Simulation summary

With r2SCAN, we obtain for monoclinic HfZr2Ni2Pd2P4 (Pm, monoclinic) a DOS at the Fermi level (SOC included) of 0.18 per eV per atom.
With HSE06, we obtain for Cs2N3I (P4/mbm) a computed E_g^dir of 5.277 eV.
Calculations on tetragonal CuAuSn (I4mm, tetragonal) with SevenNet-0 (machine-learned potential) yield a lowest zone-centre optic mode frequency (negative when imaginary) of 72.51 cm^-1.
Calculations on monoclinic AlWO4 (C2/m, monoclinic) with AMSET without the carriers' screening of phonons (r²SCAN's bands fitted to HSE06's, with spin-orbit coupling) yield a μ_n at 900 K from AMSET of 1 cm² V⁻¹ s⁻¹, an AMSET-calculated power factor (PF) at 900 K, maximised over electron concentration of 2.7 μW/(cm K²), an n-type Seebeck coefficient S (10¹⁹ cm⁻³, 900 K, AMSET) of -580 μV K⁻¹, a peak n-type ZT at 900 K with an assumed lattice thermal conductivity of 0.23, an AMSET electron mobility along the second-best axis at 900 K of 0.0 cm² V⁻¹ s⁻¹ and a 1/τ_POP (electrons, pure crystal, 900 K) of 723.5 per ps.
Calculations on rhombohedral ZnAlAsS (R3m, rhombohedral) with r²SCAN+rVV10 yield a net magnetic moment μ of 0.00 μ_B/atom.
With r2SCAN, we obtain for tetragonal AgScCr2O8 (I-4m2, tetragonal) a formation energy relative to the convex hull of 35 meV/atom, an E_coh of 5.05 eV/atom and a density of 4.32 g/cm3.
With r2SCAN, we obtain for tetragonal NbZnGa (P4/nmm, tetragonal) a free-carrier plasma energy without interband screening of 2.79 eV, a minimum Drude plasma frequency over polarization directions of 2.67 eV, a lowest-energy plasmon of 17.59 eV, a total solar absorptance of an opaque surface of 46 %, a T_vis of a 10 nm film of 22 % and a hyperbolic bandwidth of 0.00 eV.
With r2SCAN, we obtain for tetragonal SrMg2Au4 (I4/mmm, tetragonal) an electronic DOS at the Fermi energy of 0.22 per eV per atom.